DFT results

Formula  Space group  Theory  Result
Mo$_3$S$_3$SeTe$_2$  Cm  rVV10  volume of the unit cell 391.3 Å³; number of atoms in the cell 18
CaGe$_3$  R$\bar{3}$m  r2SCAN  volume of the unit cell (hexagonal axes) 751.3 Å³; number of formula units Z 9; volume per atom 20.87 Å³
Zr$_5$In$_4$  P6$_3$/mcm  r2SCAN  volume of the unit cell 403.0 Å³; number of formula units Z 2
ThCr2Ge2C  P4/mmm  r2SCAN  volume of the unit cell (Z = 1) 92.40 Å³
Mn$_2$OF$_3$  Pnma  r2SCAN+U  volume of the unit cell (24 atoms) 314.6 Å³; volume per atom 13.11 Å³
1T-VS$_2$  P$\bar{3}$m1  rVV10  volume of the unit cell 53.00 Å³; number of atoms in the cell 3
In$_4$HgTe$_3$  P2/c  PBEsol  volume of the unit cell 460.9 Å³; number of atoms in the cell 16
In$_3$SbS$_4$  P$\bar{4}$m2  r2SCAN+rVV10  volume of the unit cell (Z = 8) 1543 Å³